When HoAu2In (space group Fm-3m) is calculated with DFT-PBEsol, the conventional cell volume (16 atoms) is 327.8 Å³ and the volume per atom is 20.49 Å³.

We ran DFT (LDA) on STe4Zn5 (space group I-4) and found that its volume of the unit cell is 496.7 Å³ and its number of formula units Z is 2.

When VCr4Mo2 (space group C2/m) is calculated with DFT (r2SCAN), the conventional cell volume (14 atoms) is 179.8 Å³.

When Zr3C (space group P63/mmc) is calculated with DFT (r2SCAN), the unit cell volume is 150.6 Å³ and the number of atoms in the cell is 8.

We ran DFT (LDA) on Ba2O6TiZr (space group Fm-3m) and found that its unit-cell volume is 528.2 Å³ and its number of atoms in the cell is 40.

When CHf2N (space group R-3m) is calculated with DFT (r2SCAN), the conventional cell volume (hexagonal axes) is 144.7 Å³ and the number of formula units Z is 3.

We ran DFT-PBE on Al2Si2Sr (space group P-3m1) and found that its unit-cell volume is 114.0 Å³ and its number of formula units Z is 1.

When Cu3Mo2Cl9 (space group P1) is calculated with r2SCAN+rVV10, the unit cell volume (Z = 1) is 295.5 Å³ and the volume per atom is 21.11 Å³.

We ran DFT-PBE on HfO8Zr3 (space group P1) and found that its unit-cell volume (12 atoms) is 143.3 Å³.

When Sn (elemental tin) (space group Fm-3m) is calculated with LAK, the volume of the conventional unit cell (4 atoms) is 119.1 Å³.

We ran r2SCAN+U on Cs6InGaNb8W8O48 (space group P1) and found that its volume of the unit cell is 1136 Å³ and its number of atoms in the cell is 72.

When Co3Ge2 (space group R-3m) is calculated with r2SCAN+rVV10, the unit cell volume (hexagonal axes, 30 atoms) is 384.1 Å³ and the volume per atom is 12.80 Å³.

When CHfTi (space group C2/m) is calculated with DFT-PBEsol, the cell volume V is 174.8 Å³ and the number of formula units Z is 4.

When B4Co2Ta (space group Immm) is calculated with DFT (r2SCAN), the conventional cell volume (14 atoms) is 116.8 Å³ and the volume per atom is 8.346 Å³.

When C4CoY3 (space group C2/m) is calculated with DFT (r2SCAN), the unit-cell volume is 231.1 Å³ and the number of atoms in the cell is 16.

When ZrHf2TiN4 (space group Cm) is calculated with DFT-PBEsol, the volume of the unit cell is 176.0 Å³, the number of atoms in the cell is 16 and the volume per atom is 11.00 Å³.

We ran DFT (r2SCAN) on CaSn3PbS5 (space group Imm2) and found that its unit cell volume (20 atoms) is 497.4 Å³.

When InAsO4 (indium orthoarsenate) (space group P3121) is calculated with DFT-PBEsol, the conventional cell volume is 271.2 Å³, the number of formula units Z is 3 and the volume per atom is 15.06 Å³.

We ran PET-MAD-S 1.6 (machine-learned potential) on Al2ScSi (space group I-4m2) and found that its volume of the conventional unit cell is 132.0 Å³ and its number of formula units Z is 2.

We ran DFT (r2SCAN) on AuCuIn (space group I4mm) and found that its volume of the conventional unit cell is 102.4 Å³ and its number of formula units Z is 2.

We ran DFT (r2SCAN) on K4Pt2Te3Se (space group Cm) and found that its cell volume (20 atoms) is 627.1 Å³.

When Al3Ti4 (space group P6/mmm) is calculated with rMS-RPBEl, the cell volume V is 115.6 Å³ and the number of atoms in the cell is 7.

When AgCoH6K2 (space group P-3m1) is calculated with DFT (r2SCAN), the unit cell volume is 138.4 Å³ and the number of formula units Z is 1.

When Mg2SSe4Zn3 (space group R3m) is calculated with r2SCAN+D3(BJ), the conventional cell volume (hexagonal axes) is 691.0 Å³, the number of formula units Z is 3 and the volume per atom is 23.03 Å³.